Computed values

[r2SCAN] fluorite-type CoSi2 (Fm-3m): unit cell volume (12 atoms) = 150.0 Å³
[r2SCAN] CsBa3Mg7Al9N16 (P1): conventional cell volume = 464.0 Å³, number of formula units Z = 1